Calculated properties

| compound | space group | functional | remark | result |
|---|---|---|---|---|
| Mg3HgS4 | No. 164 | r2SCAN | - | conventional cell volume 162.6 Å³; number of formula units Z 1; volume per atom 20.33 Å³ |
| V2Fe5Pt | No. 21 | PBEsol | doubtful | cell volume V 188.8 Å³; number of atoms in the cell 16; volume per atom 11.80 Å³ |
| Ba2SrMgO | P4/mmm | r²SCAN+rVV10 | - | volume of the unit cell (Z = 1) 163.9 Å³ |
| AgCuMn2Sb2 | No. 115 | PBEsol | - | cell volume V 105.5 Å³; number of formula units Z 1 |
| CaTiO3 | No. 160 | AM05 | - | cell volume (hexagonal axes) 172.2 Å³; number of atoms in the cell 15 |
| SrCeIr4Ge4 | No. 123 | r2SCAN | - | conventional cell volume 186.0 Å³; number of atoms in the cell 10 |
| Li6AcSb3 | No. 166 | r²SCAN+D4 | - | unit-cell volume (hexagonal axes, 30 atoms) 645.6 Å³; volume per atom 21.52 Å³ |
| CdIn4Bi4S | No. 160 | r2SCAN | - | cell volume (hexagonal axes, 30 atoms) 1080 Å³ |
| LaFeO3 | No. 221 | r2SCAN | doubtful | unit cell volume 58.54 Å³; number of atoms in the cell 5 |
| hcp Pd | No. 194 | r2SCAN | - | unit cell volume 30.12 Å³; number of atoms in the cell 2; volume per atom 15.06 Å³ |
| Co4InGe | P-6m2 | SevenNet-l3i5 (machine-learned potential) | - | cell volume V (Z = 1) 75.94 Å³ |
| Ti2IrZn5 | Pbam | r2SCAN | - | unit-cell volume 231.8 Å³; number of formula units Z 2 |
| ordered Rb0.5Na0.5Mg0.75Zn0.25As | No. 42 | r2SCAN | - | volume of the conventional unit cell 1269 Å³; number of atoms in the cell 48 |
| Au12In3Sn | No. 123 | PBEsol | - | volume of the conventional unit cell (Z = 1) 288.9 Å³ |
| BeHSCl | No. 9 | r2SCAN | - | cell volume 272.2 Å³; number of formula units Z 4 |
| CuGaSnSiO6 | R3 | MACE-MPA-0 (machine-learned potential) | - | unit cell volume (hexagonal axes, 30 atoms) 319.1 Å³; volume per atom 10.64 Å³ |
| Mg2SnO4 | No. 74 | HSE06 | - | conventional cell volume (56 atoms) 638.5 Å³ |
| Hg2MnTcF12 | C2/m | r²SCAN+D3(BJ) | - | volume of the unit cell (Z = 2) 419.5 Å³ |
| CuBe2AlTe4 | I-4 | HSE06+D3 | - | conventional cell volume (16 atoms) 377.9 Å³ |
| Pd5Al2 | C2/c | PBEsol | - | cell volume (28 atoms) 401.0 Å³ |
| BiSeI | No. 62 | PBEsol | - | unit cell volume 384.1 Å³; number of formula units Z 4 |
| Cd(OH)Cl | P63mc | HSE06+D3 | - | unit cell volume (8 atoms) 117.0 Å³; volume per atom 14.63 Å³ |
| Ruddlesden–Popper Ba3Zr2O7 | - | r²SCANh | - | volume of the unit cell 383.8 Å³; number of atoms in the cell 24 |
| PtSSe | No. 5 | GFN1-xTB (tight binding) | doubtful: this method may have relaxed the cell to another structure than the given one | conventional cell volume 435.5 Å³; number of atoms in the cell 24; volume per atom 18.15 Å³ |
| HgIn2S4 | No. 82 | PET-OMat-S (machine-learned potential) | - | volume of the conventional unit cell (Z = 2) 380.1 Å³; volume per atom 27.15 Å³ |
| EuLuAgTe3 | Cmcm | r²SCAN+rVV10 | - | volume of the conventional unit cell (24 atoms) 698.6 Å³ |
| LiBeAs | No. 194 | PBE | - | cell volume V 94.11 Å³; number of formula units Z 2 |
| W2P3 | C2/m | PET-OMAD-S (machine-learned potential) | - | cell volume 304.4 Å³; number of atoms in the cell 20; volume per atom 15.22 Å³ |
| Cd2SbVAs4 | Pmm2 | r2SCAN | - | cell volume 216.0 Å³; number of atoms in the cell 8 |
| ZnBe2Te3 | No. 44 | r2SCAN | - | volume of the unit cell 294.4 Å³; number of atoms in the cell 12; volume per atom 24.53 Å³ |
| antiperovskite Sc3InC | No. 221 | PET-OMAD-S (machine-learned potential) | - | conventional cell volume (Z = 1) 91.26 Å³ |
| defect chalcopyrite ZnGa2Se4 | - | LDA | - | volume of the unit cell (14 atoms) 318.4 Å³; volume per atom 22.74 Å³ |